Task: estimate the r²SCAN+rVV10, quasi-harmonic to first order result for TiAsTe [Immm].
Answer: mean linear thermal expansion at 300 K by r2SCAN 12.6 10⁻⁶/K, mean linear thermal expansion from 300 to 1000 K by r2SCAN 13.4 10⁻⁶/K, mean Grüneisen parameter at 300 K by r2SCAN 1.73 and thermal pressure coefficient at 300 K by r2SCAN 3.35 MPa/K

Q: What does r²SCAN, quasi-harmonic to first order give for Hf3Co4Si4 [Immm]?
A: The mean linear thermal expansion at 300 K by r2SCAN is 8.0 10⁻⁶/K, the mean linear thermal expansion from 300 to 1000 K by r2SCAN is 8.6 10⁻⁶/K, the mean Grüneisen parameter at 300 K by r2SCAN is 1.56 and the thermal pressure coefficient at 300 K by r2SCAN is 4.20 MPa/K.